r2SCAN+rVV10 predicts that C13H14N6O3 (space group P-1) has a carbon 2p occupation number per atom of 2.8, a barycentre of the filled part of the C 2p band referenced to the valence band edge E_v of -4.53 eV, a hydrogen 1s occupation number per atom of 0.7, a barycentre of the filled part of the H 1s band referenced to the valence band edge E_v of -4.87 eV, an oxygen 2p occupation number per atom of 4.5 and a barycentre of the filled part of the O 2p band referenced to the valence band edge E_v of -3.75 eV.
r2SCAN predicts that caesium hypophosphite (space group Pnma) has a cesium 5p occupation number per atom of 6.0, a barycentre of the filled part of the Cs 5p band referenced to the valence band edge E_v of -5.80 eV, a hydrogen 1s occupation number per atom of 1.1, a barycentre of the filled part of the H 1s band referenced to the valence band edge E_v of -3.68 eV, a phosphorus 3p occupation number per atom of 1.9 and a barycentre of the filled part of the P 3p band referenced to the valence band edge E_v of -4.64 eV.
r2SCAN gives TiTaGaC (space group P63mc) a titanium 3d occupation number per atom of 2.8, a band center ε_3d − E_F of occupied Ti states of -2.66 eV, a tantalum 5d occupation number per atom of 3.9, a band center ε_5d − E_F of occupied Ta states of -3.34 eV, a gallium 4s occupation number per atom of 1.2 and a band center ε_4s − E_F of occupied Ga states of -6.37 eV.
r2SCAN gives Ba5Pt (space group Pmma) a barium 5p occupation number per atom of 6.0, a band center ε_5p − E_F of occupied Ba states of -14.53 eV, a platinum 5d occupation number per atom of 9.5 and a band center ε_5d − E_F of occupied Pt states of -2.75 eV.
r2SCAN+rVV10 predicts that heteromorphite (Pb7Sb8S19) has a lead 6s occupation number per atom of 1.9, a barycentre of the filled part of the Pb 6s band referenced to the valence band edge E_v of -6.89 eV, a lead 6p occupation number per atom of 1.5, an antimony 5s occupation number per atom of 1.8, a barycentre of the filled part of the Sb 5s band referenced to the valence band edge E_v of -8.40 eV and an antimony 5p occupation number per atom of 2.4.
r2SCAN predicts that Ca2PtAu3Ga4 (space group P-4m2) has a platinum 5d occupation number per atom of 9.1, a band center ε_5d − E_F of occupied Pt states of -3.39 eV, a gold 5d occupation number per atom of 9.6, a band center ε_5d − E_F of occupied Au states of -5.33 eV, a gallium 4s occupation number per atom of 1.4 and a band center ε_4s − E_F of occupied Ga states of -6.61 eV.
r2SCAN predicts that kyawthuite (bismuth antimonate) has an antimony 5p occupation number per atom of 1.1, a barycentre of the filled part of the Sb 5p band referenced to the valence band edge E_v of -4.58 eV, an oxygen 2p occupation number per atom of 5.0 and a barycentre of the filled part of the O 2p band referenced to the valence band edge E_v of -2.30 eV.
r2SCAN+rVV10 gives C2H5K2NO5S2 (space group P21/c) a potassium 3p occupation number per atom of 6.0, a barycentre of the filled part of the K 3p band referenced to the valence band edge E_v of -11.95 eV, a carbon 2p occupation number per atom of 2.3, a barycentre of the filled part of the C 2p band referenced to the valence band edge E_v of -6.12 eV, an oxygen 2p occupation number per atom of 4.8 and a barycentre of the filled part of the O 2p band referenced to the valence band edge E_v of -3.34 eV.
r2SCAN predicts that YbCd3O4 (space group Cmmm) has an oxygen 2p occupation number per atom of 5.2 and a band center ε_2p − E_F of occupied O states of -5.01 eV.
r2SCAN+rVV10 predicts that Sr3AsP (space group P21/c) has an arsenic 4s occupation number per atom of 1.8, a barycentre of the filled part of the As 4s band referenced to the valence band edge E_v of -9.48 eV, an arsenic 4p occupation number per atom of 4.9, a barycentre of the filled part of the As 4p band referenced to the valence band edge E_v of -1.42 eV, a phosphorus 3p occupation number per atom of 4.9 and a barycentre of the filled part of the P 3p band referenced to the valence band edge E_v of -1.05 eV.
r2SCAN gives Ba2AmSbO6 (space group R-3) an antimony 5s occupation number per atom of 0.7, a barycentre of the filled part of the Sb 5s band referenced to the valence band edge E_v of -9.47 eV, an antimony 5p occupation number per atom of 1.1, a barycentre of the filled part of the Sb 5p band referenced to the valence band edge E_v of -6.29 eV, an oxygen 2p occupation number per atom of 5.0 and a barycentre of the filled part of the O 2p band referenced to the valence band edge E_v of -4.00 eV.
r2SCAN gives Ti2VRu3 (space group P4/mmm) a titanium 3d occupation number per atom of 2.8, a band center ε_3d − E_F of occupied Ti states of -2.94 eV, a vanadium 3d occupation number per atom of 3.7, a band center ε_3d − E_F of occupied V states of -2.69 eV, a ruthenium 4d occupation number per atom of 7.4 and a band center ε_4d − E_F of occupied Ru states of -3.30 eV.
r2SCAN predicts that Sc6Si2AsSe3 (space group C2/m) has an arsenic 4p occupation number per atom of 4.1, a band center ε_4p − E_F of occupied As states of -3.20 eV, a selenium 4p occupation number per atom of 4.8 and a band center ε_4p − E_F of occupied Se states of -4.49 eV.
r2SCAN gives ZnMn4Se8 (space group F-43m) a zinc 3d occupation number per atom of 10, a band center ε_3d − E_F of occupied Zn states of -7.21 eV, a manganese 3d occupation number per atom of 5.3, a band center ε_3d − E_F of occupied Mn states of -3.60 eV, a selenium 4p occupation number per atom of 4.7 and a band center ε_4p − E_F of occupied Se states of -3.13 eV.
r2SCAN gives Au14InSn (space group P4/mmm) a tin 5s occupation number per atom of 1.7, a band center ε_5s − E_F of occupied Sn states of -7.46 eV, a tin 5p occupation number per atom of 2.8 and a band center ε_5p − E_F of occupied Sn states of -4.39 eV.
r2SCAN predicts that Pd6Cu5Bi (space group Cmmm) has a bismuth 6p occupation number per atom of 3.2 and a band center ε_6p − E_F of occupied Bi states of -4.58 eV.
r2SCAN+U gives Fe5(PO4)2(P2O7)2 (space group P21) an iron 3d occupation number per atom of 5.7, a barycentre of the filled part of the Fe 3d band referenced to the valence band edge E_v of -6.72 eV, a phosphorus 3p occupation number per atom of 1.1, a barycentre of the filled part of the P 3p band referenced to the valence band edge E_v of -7.13 eV, an oxygen 2p occupation number per atom of 5.1 and a barycentre of the filled part of the O 2p band referenced to the valence band edge E_v of -4.86 eV.
r2SCAN predicts that La4Pt2Au3 (space group P-3m1) has a gold 5d occupation number per atom of 9.6 and a band center ε_5d − E_F of occupied Au states of -4.73 eV.
r2SCAN+U predicts that Rb2HgNiF6 (space group Fm-3m) has a rubidium 4p occupation number per atom of 6.0, a barycentre of the filled part of the Rb 4p band referenced to the valence band edge E_v of -8.69 eV, a mercury 5d occupation number per atom of 9.9, a barycentre of the filled part of the Hg 5d band referenced to the valence band edge E_v of -4.69 eV, a nickel 3d occupation number per atom of 8.1 and a barycentre of the filled part of the Ni 3d band referenced to the valence band edge E_v of -2.07 eV.
r2SCAN predicts that SrAu4Al2 (space group I4/mmm) has a gold 5d occupation number per atom of 9.7, a band center ε_5d − E_F of occupied Au states of -5.07 eV, an aluminum 3p occupation number per atom of 2.6 and a band center ε_3p − E_F of occupied Al states of -4.07 eV.
r2SCAN+rVV10 gives Ag2BiAuCl6 (space group P1) a silver 4d occupation number per atom of 9.9, a barycentre of the filled part of the Ag 4d band referenced to the valence band edge E_v of -2.11 eV, a bismuth 6s occupation number per atom of 2.0, a barycentre of the filled part of the Bi 6s band referenced to the valence band edge E_v of -9.75 eV, a bismuth 6p occupation number per atom of 1.8 and a gold 5d occupation number per atom of 9.6.
r2SCAN+rVV10 gives Rb3DySc2Te6 (space group C2/m) a rubidium 4p occupation number per atom of 6.0, a barycentre of the filled part of the Rb 4p band referenced to the valence band edge E_v of -11.50 eV, a dysprosium 5d occupation number per atom of 1.9, a scandium 3d occupation number per atom of 1.6, a tellurium 5s occupation number per atom of 1.8 and a barycentre of the filled part of the Te 5s band referenced to the valence band edge E_v of -10.30 eV.
r2SCAN gives VCrIr2 (space group P4/mmm) a vanadium 3d occupation number per atom of 3.8, a band center ε_3d − E_F of occupied V states of -2.43 eV, a chromium 3d occupation number per atom of 5.0, a band center ε_3d − E_F of occupied Cr states of -2.33 eV, an iridium 5d occupation number per atom of 7.9 and a band center ε_5d − E_F of occupied Ir states of -3.58 eV.
r2SCAN predicts that AgGeF5 (space group C2/c) has a silver 4d occupation number per atom of 10, a barycentre of the filled part of the Ag 4d band referenced to the valence band edge E_v of -0.47 eV, a germanium 4s occupation number per atom of 0.5, a barycentre of the filled part of the Ge 4s band referenced to the valence band edge E_v of -9.35 eV, a germanium 4p occupation number per atom of 0.7 and a barycentre of the filled part of the Ge 4p band referenced to the valence band edge E_v of -6.41 eV.